DFT-r2SCAN run on FeB-type CuLa finished: mean onsite force constant of the lanthanum atoms = 62 N/m, mean onsite force constant of the copper atoms = 52 N/m
r²SCAN+rVV10 run on triclinic C26H22Cu3N8O10 in P-1 finished: E_hull = 229 meV per atom, atomization energy per atom = 5.08 eV per atom, volumetric mass density = 2.00 g/cc
r²SCAN+rVV10 run on cubic PdCs2Cl6 in Fm-3m finished: V_zz at the Cs nucleus = 0.00 ×10²¹ V/m², V_zz at the Pd nucleus = 0.00 ×10²¹ V/m², V_zz at the Cl nucleus = 27.3 ×10²¹ V/m², EFG asymmetry parameter η at the Cl site = 0.00, Cl quadrupolar coupling magnitude = 54.0 MHz, highest nuclear quadrupole resonance frequency of chlorine = 27.0 MHz
r²SCAN+rVV10 run on monoclinic PtBa8N2 in C2/m finished: total spin moment (SOC included) = 1.21 μB per formula unit
r²SCAN+U run on monoclinic AuFeO3 in C2/m finished: computed direct-gap volume deformation potential a_V = -1.54 eV, volume scaling exponent of the magnetic moment = 0.04, bulk modulus of elasticity = 110 GPa
r²SCAN+rVV10 with HSE06 band edges run on MoSeS in P-6m2, F on S's site finished: no-phonon line energy for electron trapping by the defect in charge state +1 = 0.65 eV, structural relaxation energy after a defect of charge +1 captures an electron = 0.32 eV, mean phonon energy of the q → q − 1 electron-capture transition with q = +1 = 16 meV, lower limit of the Huang-Rhys parameter for electron capture at q = +1 = 19.9, classical activation energy for non-radiative electron capture by a centre of charge +1 = 0.08 eV, vertical emission energy for radiative electron capture by the +1 state = 0.33 eV
DFT-r2SCAN run on monoclinic Hf5Sc in Cm finished: optical dielectric constant (real part, 633 nm) = 7.0, ε″(633 nm) = 22
DFT-r2SCAN run on hexagonal Rh3YB2 in P6/mmm finished: heat of formation = -0.78 eV per atom